Task: estimate the DFT (r2SCAN) result for LiMnAlSb2 (space group #115).
Answer: magnetic moment 0.00 μB/atom